{"compound": "sodium iron oxide (Na₅Fe₃O₈)", "space_group": "No. 12", "method": "r2SCAN", "largest local moment [Bohr magnetons]": 3.82, "μ_0M [T]": 0.00, "FM stabilisation energy against the most favourable competing order [meV per magnetic atom]": -48}
{"compound": "thallium copper thorium selenide (TlCuThSe₃)", "space_group": "No. 63", "method": "PBE", "density [g/cm3]": 7.18, "E_hull (compound itself excluded from the hull) [meV per atom]": -62, "cohesive energy E_c [eV/atom]": 4.36}
{"compound": "Rb3NaMgTeO6", "space_group": "C2", "method": "r2SCAN", "density [g/cm3]": 4.93, "cohesive energy E_c [eV/atom]": 3.78}
{"compound": "Pb2Mn7O9", "space_group": "Immm", "method": "r2SCAN+U", "remark": "the magnetic order is undecided", "magnetic moment per atom [μB/atom]": 0.2}
{"compound": "In3ICl2", "space_group": "Cmcm", "method": "r2SCAN+rVV10", "electron effective mass for density of states calculations [m_e]": 0.64, "electron effective mass in the lightest direction [m_e]": 0.36, "heaviest principal electron mass [m_e]": 1.08, "vertical energy gap from the conduction band edge to the next band up [eV]": 0.67, "DOS effective mass m_d* for holes [m_e]": 0.67, "smallest principal effective mass of holes [m_e]": 0.18}
{"compound": "hafnium platinum sulfide (HfPt₂S₆)", "space_group": "No. 12", "system": "two-dimensional (2D) nanosheet, 2-layer stack", "method": "PET-MAD-S 1.6+D3(BJ) (machine-learned potential)", "cleaving energy [J/m2]": 0.4}
{"compound": "magnesium zinc sulfide (Mg₂ZnS₃)", "space_group": "No. 12", "method": "HSE06", "calculated smallest direct band-gap energy E_g,dir [eV]": 2.73}
{"compound": "GdAuAl₃ intermetallic", "space_group": "No. 107", "method": "r2SCAN", "density [g/cm3]": 7.36, "E_hull (compound itself excluded from the hull) [meV per atom]": -32, "cohesive energy E_c [eV/atom]": 4.29, "D(E_F) [per eV per atom]": 0.23}
{"compound": "Al₂Ir intermetallic", "space_group": "No. 123", "method": "r2SCAN", "electronic DOS in a window of about ±0.4 eV centered on the Fermi energy [states/eV per atom]": 0.284}
{"compound": "FeSSb", "space_group": "No. 14", "method": "HSE06", "calculated VBM–CBM gap [eV]": 1.4}
{"compound": "LaPb3", "space_group": "Pm-3m", "method": "PBEsol", "lattice parameter a [angstrom]": 4.880, "density [g/cm3]": 10.87, "⟨d_NN⟩ [angstrom]": 3.451, "average distance from Pb to its 12 nearest neighbors [angstrom]": 3.451, "experiment": "a = 4.893 Å (cubic)"}
{"compound": "Ba2PtO", "space_group": "I4/mcm", "method": "HSE06", "calculated VBM–CBM gap [eV]": 0.0}